When the N_B–Mg_B center in hexagonal boron nitride is calculated with HSE (remark: Mg_B–N_B(-2) has rearranged away from the named sites; some electrons of Mg_B–N_B(-2) may be the host's own; the host may rearrange around Mg_B–N_B(-2)), the transition level above valence band (-1/-2) is 5.06 eV and the transition level below conduction band (-1/-2) is 0.49 eV.
We ran r2SCAN with HSE06 band edges on F_Se in monoclinic Cu2CdSnSe2S2 in C2 (remark: further charges may be stable) and found that its transition level above valence band (+1/-1) is 0.81 eV and its transition level below conduction band (+1/-1) is 0.05 eV.
We ran r2SCAN+rVV10 with HSE06 band edges on F vacancy in SnB2O3F2 in P31m (remark: further charges may be stable) and found that its transition level above valence band (+1/-1) is 4.05 eV and its transition level below conduction band (+1/-1) is 1.75 eV.
When Te_i in rhombohedral ordered ZnTe0.5Se0.5 in R3m is calculated with r2SCAN+rVV10 with HSE06 band edges, the transition level above valence band (+1/0) is 0.08 eV and the transition level below conduction band (+1/0) is 1.47 eV.
When N vacancy in MgGa2GeN4 in I-42m is calculated with HSE, the transition level above valence band (+3/+2) is 0.37 eV, the transition level below conduction band (+3/+2) is 3.06 eV, the transition level above valence band (+2/+1) is 0.47 eV, the transition level below conduction band (+2/+1) is 2.96 eV, the transition level above valence band (+1/0) is 2.94 eV and the transition level below conduction band (+1/0) is 0.49 eV.
When Al_Si in tetragonal MgAl2SiN4 in I-42m is calculated with DD-RSH-CAM, the transition level above valence band (0/-1) is 1.54 eV and the transition level below conduction band (0/-1) is 3.96 eV.
When Al_Hf in tetragonal Hf2ON2 in I4/mmm is calculated with r2SCAN with HSE06 band edges (remark: further charges may be stable), the transition level above valence band (0/-1) is 0.36 eV and the transition level below conduction band (0/-1) is 2.66 eV.
We ran DD-RSH-CAM on Mg_Al in monoclinic Al4GeO8 in C2/m (site multiplicity 4, Wyckoff letter i, coordinates 0.24, 0, 0.64) (remark: further charges may be stable) and found that its transition level above valence band (0/-1) is 2.70 eV and its transition level below conduction band (0/-1) is 5.44 eV.
When C on Si's site next to a vacancy of O in α-quartz SiO2 in P3221 is calculated with r²SCAN (remark: C_Si–v_O(+2) may not be converged; C_Si–v_O(0) may not be converged; C_Si–v_O(0) has rearranged away from the named sites), the transition level above valence band (+2/0) is 2.90 eV.
When V_Si in trigonal AlSiSe3 in P-31m is calculated with r2SCAN+rVV10 with HSE06 band edges (remark: further charges may be stable), the transition level above valence band (0/-2) is 1.25 eV and the transition level below conduction band (0/-2) is 1.26 eV.
When Tl_Pb in tetragonal ordered PbZr0.5Ti0.5O3 in P4mm is calculated with r2SCAN with HSE06 band edges, the transition level above valence band (+1/-1) is 0.85 eV and the transition level below conduction band (+1/-1) is 2.62 eV.
When the V_Ga–V_As center in CuAu-type In0.5Ga0.5As (chemically ordered alloy) is calculated with HSE (remark: at or just beyond a band edge in HSE06), the transition level above valence band (+1/0) is -0.01 eV and the transition level below conduction band (+1/0) is 0.63 eV.